{"compound": "PdTe2", "space_group": "Pbca", "method": "vdW-DF-cx", "unit cell volume [Å³]": 295.2, "number of atoms in the cell": 12}